Simulation summary

crystal & space group & method & remark & result \\
\hline
Mo$_2$NbC$_2$N & Amm2, no. 38 & DFT-r2SCAN & - & lowest optical phonon at the zone centre (negative if imaginary) 249.8 cm⁻¹ \\
Cs$_2$SnI$_6$O$_{18}$ & R$\bar{3}$, no. 148 & DFT-r2SCAN & without LO-TO splitting & highest zone-center phonon 832 cm⁻¹ \\
VZrO$_4$ & Cmmm, no. 65 & r²SCAN+U & - & hole mass (along c) 1.1 m_e; hole mass (along b) 2.7 m_e \\
MgSeO$_4$ & Pnma, no. 62 & DFT-r2SCAN & - & mean Bader basin volume (Mg) 4.9 Å³; mean Bader basin volume (Se) 7.9 Å³; mean Bader basin volume (O) 15.4 Å³ \\